CdMg5SSe5 (space group P3m1) by DFT-r2SCAN -> volume of the conventional unit cell 312.5 Å³, number of formula units Z 1
WMnP (space group Pnma) by DFT-r2SCAN -> volume of the conventional unit cell 169.9 Å³, number of formula units Z 4, volume per atom 14.16 Å³
Cs<sub>2</sub>PbO<sub>2</sub> (space group P-1) by r2SCAN+rVV10 -> volume of the conventional unit cell (Z = 4) 552.4 Å³
zirconium diselenide (space group P2<sub>1</sub>/m) by PET-OMAD-S (machine-learned potential) -> volume of the conventional unit cell 134.0 Å³, number of formula units Z 2
beta-molybdenum digermanide by r2SCAN+D3(BJ)-ATM -> volume of the conventional unit cell 89.33 Å³, number of formula units Z 2
LaRhGe (space group Pnma) by DFT-r2SCAN -> volume of the conventional unit cell (12 atoms) 248.4 Å³
Cu<sub>2</sub>ZnI<sub>3</sub>Cl (space group Cm) by PET-OMat-S+D3(BJ) (machine-learned potential) -> volume of the conventional unit cell 388.3 Å³, number of atoms in the cell 14
SnGeSi<sub>2</sub>N<sub>4</sub> (space group I-4) by DFT (LDA) -> volume of the conventional unit cell 197.0 Å³, number of formula units Z 2, volume per atom 12.31 Å³
theta-TaN (space group P-6m2) by PW91 -> volume of the conventional unit cell 21.84 Å³, number of atoms in the cell 2
GaAlNSb (space group P222<sub>1</sub>) by MACE-MPA-0 (machine-learned potential) -> volume of the conventional unit cell 147.7 Å³, number of formula units Z 2
In<sub>8</sub>NAs<sub>4</sub>Sb<sub>3</sub> (space group P3m1) by PET-OMat-S (machine-learned potential) -> volume of the conventional unit cell (16 atoms) 486.8 Å³
titanium thallium nitride (Ti3TlN) (space group Pm-3m, no. 221) by SevenNet-l3i5 (machine-learned potential) -> volume of the conventional unit cell 74.79 Å³, number of formula units Z 1
Sc<sub>2</sub>S<sub>9</sub> (space group C2/c) by r2SCAN+rVV10 -> volume of the conventional unit cell (Z = 4) 1023 Å³
Na<sub>5</sub>Ga<sub>2</sub> (space group R-3m) by DFT (LDA) -> volume of the conventional unit cell (hexagonal axes) 494.3 Å³, number of atoms in the cell 21
C14 Be<sub>2</sub>V by DFT-HSE06 -> volume of the conventional unit cell 113.9 Å³, number of formula units Z 4, volume per atom 9.495 Å³
Cu<sub>2</sub>GaGe (space group P-3m1) by DFT-r2SCAN -> volume of the conventional unit cell 1222 Å³, number of atoms in the cell 80
Mg<sub>3</sub>Ta<sub>3</sub>W<sub>2</sub>Au<sub>4</sub> (space group P4/mmm) by DFT-r2SCAN -> volume of the conventional unit cell 208.9 Å³, number of atoms in the cell 12
zinc silicate (space group I-42d) by DFT-r2SCAN -> volume of the conventional unit cell 316.7 Å³, number of formula units Z 4
BaSr<sub>2</sub>OsO<sub>6</sub>(O<sub>2</sub>) (space group P2/m) by DFT-r2SCAN -> volume of the conventional unit cell (Z = 1) 165.7 Å³, volume per atom 13.81 Å³
zinc-blende mercury sulfide by DFT-PBEsol -> volume of the conventional unit cell (8 atoms) 204.2 Å³, volume per atom 25.53 Å³
ScInSi<sub>2</sub>O<sub>7</sub> (space group C2/c) by DFT-PBEsol -> volume of the conventional unit cell (44 atoms) 518.6 Å³
cobalt monogermanide (space group R-3m) by PET-OMat-S (machine-learned potential) -> volume of the conventional unit cell (hexagonal axes) 77.22 Å³, number of atoms in the cell 6
Y<sub>2</sub>CoCrO<sub>6</sub> (space group P2<sub>1</sub>/c) by r2SCAN+U -> volume of the conventional unit cell (Z = 2) 212.8 Å³
PN<sub>2</sub>Cl<sub>5</sub> (space group P1) by PET-MAD-S 1.6+D3(BJ) (machine-learned potential) -> volume of the conventional unit cell 210.0 Å³, number of atoms in the cell 8